Calculated properties

At the DFT (PBE) level, Lu2Cr12As7 (Pm, monoclinic) (remark: another spin order may be lower) shows a total magnetic moment of 1.34 μB per formula unit. At the rev-vdW-DF2 level, hexagonal GST shows a total magnetic moment of 0.00 μB per formula unit. At the PBE+U level, MnFeCO4 (Pnma, orthorhombic) shows a total magnetic moment of 0.00 μB per formula unit. At the r2SCAN+rVV10 level, Sr2CuAlO4 (P21/m, monoclinic) shows a total magnetic moment of 0.00 μB per formula unit.